Computed values

Calculations on Co2 Mg3 Ru1 (space group Fd-3m, #227) with DFT (r2SCAN) yield a conventional cell volume (96 atoms) of 1531 Å³ and a volume per atom of 15.95 Å³.
With DFT (r2SCAN), we obtain for C4 N1 Zr8 (space group P-4m2, #115) a conventional cell volume (13 atoms) of 205.9 Å³.
Calculations on Hg1 K1 O2 Rb1 (space group I4mm, #107) with PET-OMAD-S+D3(BJ) (machine-learned potential) yield a conventional cell volume of 213.6 Å³ and a number of atoms in the cell of 10.
Calculations on Ag2 H1 (space group P-3m1, #164) with DFT (r2SCAN) yield a conventional cell volume of 37.69 Å³, a number of formula units Z of 1 and a volume per atom of 12.56 Å³.
With DFT (PBEsol), we obtain for In5 Ti2 (space group P4/mbm, #127) a conventional cell volume (Z = 2) of 292.7 Å³.
Calculations on Pd4CuGa (space group C2/m) with DFT (r2SCAN) yield a conventional cell volume (Z = 2) of 170.1 Å³ and a volume per atom of 14.18 Å³.
Calculations on lithium calcium germanate (space group I-42m, #121) with DFT (r2SCAN) yield a conventional cell volume of 172.7 Å³ and a number of formula units Z of 2.
With hybrid DFT (HSE06), we obtain for rock-salt calcium sulphide (space group Fm-3m, #225) a conventional cell volume (8 atoms) of 184.8 Å³ and a volume per atom of 23.10 Å³.
Calculations on Ru2Ni4Al3Ge3 (space group I4/mmm) with SevenNet-0 (machine-learned potential) yield a conventional cell volume (24 atoms) of 309.3 Å³.
With PET-MAD-S 1.6 (machine-learned potential), we obtain for strontium pyrovanadate (space group C2/m, #12) a conventional cell volume (22 atoms) of 361.7 Å³.
Calculations on Cu2 O1 Sc4 (space group I4/mmm, #139) with DFT (r2SCAN) yield a conventional cell volume (14 atoms) of 240.8 Å³.
Calculations on Ba1 Mg3 O6 Sr2 (space group C2, #5) with PET-OMat-S+D3(BJ) (machine-learned potential) yield a conventional cell volume (Z = 2) of 382.5 Å³ and a volume per atom of 15.94 Å³.
With DFT (r2SCAN), we obtain for Bi1 F1 O3 S1 (space group P2$_{1}$/m, #11) a conventional cell volume of 208.3 Å³ and a number of atoms in the cell of 12.
Calculations on Al1 Au1 Zn2 (space group I-4m2, #119) with TM yield a conventional cell volume of 119.8 Å³ and a number of atoms in the cell of 8.
With SevenNet-0 (machine-learned potential), we obtain for Ge1 In2 O7 Sn1 (space group Cm, #8) a conventional cell volume of 316.1 Å³ and a number of atoms in the cell of 22.
Calculations on BaAg2Ga (space group R-3m) with PET-OMat-S (machine-learned potential) yield a conventional cell volume (hexagonal axes, 12 atoms) of 327.6 Å³.
With PBEsol+D3(BJ), we obtain for Al3 Ba2 Sn1 (space group Pmm2, #25) a conventional cell volume (6 atoms) of 178.3 Å³.
Calculations on Li2 Na2 Nb3 Ta1 Te8 (space group Cm, #8) with DFT (r2SCAN) yield a conventional cell volume of 771.2 Å³, a number of formula units Z of 2 and a volume per atom of 24.10 Å³.
Calculations on Mo2 Nb1 Ni1 (space group R-3m, #166) with PET-OMat-S (machine-learned potential) yield a conventional cell volume (hexagonal axes) of 186.0 Å³ and a number of atoms in the cell of 12.
With DFT (PBEsol), we obtain for GaAlO3 (space group R-3) a conventional cell volume (hexagonal axes) of 273.1 Å³ and a number of formula units Z of 6.
With r2SCAN+rVV10, we obtain for Br8 O1 Re2 (space group P-1, #2) a conventional cell volume of 310.9 Å³ and a number of formula units Z of 1.
With DFT (r2SCAN), we obtain for Be3Ga2B2S9 (space group P1) a conventional cell volume (Z = 1) of 265.0 Å³ and a volume per atom of 16.56 Å³.
With PET-OMat-S (machine-learned potential), we obtain for Si2 Ti1 Zr1 (space group P2$_{1}$/m, #11) a conventional cell volume of 131.4 Å³, a number of formula units Z of 2 and a volume per atom of 16.43 Å³.
With DFT (PBEsol), we obtain for As1 Be4 Li4 P3 (space group Imm2, #44) a conventional cell volume (24 atoms) of 335.2 Å³.
Calculations on ZrNi7 (space group P-6m2) with PET-OMat-S (machine-learned potential) yield a conventional cell volume of 95.35 Å³ and a number of formula units Z of 1.
With DFT (PBEsol), we obtain for magnesite (magnesium carbonate) a conventional cell volume (hexagonal axes) of 278.5 Å³, a number of formula units Z of 6 and a volume per atom of 9.283 Å³.
Calculations on PZT 50/50 (space group P4/mmm, #123) with DFT (PBEsol) yield a conventional cell volume (10 atoms) of 131.7 Å³ and a volume per atom of 13.17 Å³.
With PET-OMat-S (machine-learned potential), we obtain for sodium yttrium sulfide (space group I4$_{1}$/amd, #141) a conventional cell volume of 359.5 Å³, a number of atoms in the cell of 16 and a volume per atom of 22.47 Å³.
With PET-OMat-S (machine-learned potential), we obtain for Al4 B1 In1 N6 (space group P3m1, #156) a conventional cell volume (Z = 1) of 128.7 Å³.
Calculations on Ag2 Mg1 Si1 Te4 (space group I-42m, #121) with SevenNet-l3i5 (machine-learned potential) yield a conventional cell volume (Z = 2) of 514.4 Å³.
With DFT (PBEsol), we obtain for Ba1 Ca4 Se2 Te3 (space group Cm, #8) a conventional cell volume of 614.9 Å³, a number of formula units Z of 2 and a volume per atom of 30.74 Å³.
With DFT (PBEsol), we obtain for Al6 Ni1 Ru5 (space group Cmmm, #65) a conventional cell volume of 310.8 Å³, a number of formula units Z of 2 and a volume per atom of 12.95 Å³.